Calculated properties

We ran r²SCAN+U on Ba2Cu2NiF12 in P-1 (at 600 K) and found that its frequency ω at which the normalized cumulative κL of 100 nm grains reaches 50% is 49 cm-1 and its frequency ω at which the normalized cumulative κL of 100 nm grains reaches 90% is 236 cm-1.

We ran r2SCAN on Zn2GaTaN4 in Pmn2_1 (at 600 K) and found that its frequency ω at which the normalized cumulative κL of 100 nm grains reaches 50% is 88 cm-1 and its frequency ω at which the normalized cumulative κL of 100 nm grains reaches 90% is 169 cm-1.

We ran r²SCAN+rVV10 on BaAu2SiSe4 in I222 (at 300 K) and found that its frequency ω at which the normalized cumulative κL of 100 nm grains reaches 50% is 31 cm-1 and its frequency ω at which the normalized cumulative κL of 100 nm grains reaches 90% is 75 cm-1.

When Ba2CrSbO6 in Fm-3m (at 300 K) is calculated with r²SCAN+U, the frequency ω at which the normalized cumulative κL of 100 nm grains reaches 50% is 96 cm-1 and the frequency ω at which the normalized cumulative κL of 100 nm grains reaches 90% is 267 cm-1.

We ran r2SCAN on La3NiAlS7 in P6_3 (at 300 K) and found that its frequency ω at which the normalized cumulative κL of 100 nm grains reaches 50% is 44 cm-1 and its frequency ω at which the normalized cumulative κL of 100 nm grains reaches 90% is 111 cm-1.

We ran r²SCAN+rVV10 on InSnTe in R-3m (at 600 K) and found that its frequency ω at which the normalized cumulative κL of 100 nm grains reaches 50% is 34 cm-1 and its frequency ω at which the normalized cumulative κL of 100 nm grains reaches 90% is 61 cm-1.